Task: estimate the GLLB-SC result for C$_9$H$_{10}$N$_2$ in P2$_1$, #4.
Answer: hole mass (harmonic mean over directions) 3.571 m_e

Q: What does r²SCAN give for LaSc$_2$Ge$_3$ in P-1, #2?
A: The volume is 22.1 Å³ per atom.

Task: estimate the MACE-MPA-0 (machine-learned potential) result for MnRh$_2$SO$_8$ in P2/m, #10.
Answer: shear modulus (Hill average) 60.69 GPa, Young's modulus (Hill average) 160.2 GPa, Poisson's ratio (Hill average) 0.320, longitudinal speed of sound in a polycrystal 6.379 km/s, transverse speed of sound in a polycrystal 3.282 km/s and elastic Debye temperature 502.3 K

Task: estimate the LDA result for magnesium silicide in P-62m, #189.
Answer: density of states within about 0.2 eV of the Fermi level 0.248 states/eV per atom

Task: estimate the HSE06 result for Ti$_2$I$_5$Br in Cm, #8.
Answer: largest spin moment on one atom 0.943 μB

Q: What does r²SCAN give for NiPdPt$_4$ in P4/mmm, #123?
A: The volume is 14.5 Å³ per atom.

Q: What does PBEsol+DMFT at 600 K with a fixed double counting give for Re$_4$Mn in R-3m, #166 (double counting: fixed, bands: pbesol, kelvin: 600)?
A: The magnetic ions' share of the states at the poorer edge of the gap by DMFT, taken as 0 if there is no gap or a wide band sets it is 0.00 %.

Q: What does r²SCAN give for orthorhombic rhodium germanide?
A: The shear modulus is 64 GPa and the Young's modulus is 170 GPa.

Task: estimate the HSE06 result for SmNd<sub>3</sub>Rb<sub>4</sub>Se<sub>8</sub> in R-3m (remark: 4f levels left out).
Answer: computed band gap 2.64 eV

Q: What does r²SCAN give for Hf$_4$MnPd$_{15}$ in P4/mmm, #123?
A: The states at the Fermi level is 0.16 per eV per atom.

Q: What does r2SCAN+DMFT at 600 K with a fixed double counting, paramagnetic give for Ti4Ta2C5 in C2/m?
A: The paramagnet's gap by DMFT is 0.0 eV, the mass enhancement by DMFT is 1.08, the electronic heat capacity coefficient γ by DMFT, per formula unit is 8.3 mJ/(mol K²), the largest instantaneous local moment along one axis by DMFT is 1.51 μB and the paramagnet's largest lasting local moment along one axis by DMFT is 0.04 μB.

Task: estimate the r²SCAN result for TaMnP in Pnma.
Answer: quadrupole coupling size (Mn) 15.3 MHz, highest NQR line (Mn) 4.44 MHz, field gradient Vzz (P) 1.34 ×10²¹ V/m² and field gradient's asymmetry (P) 0.88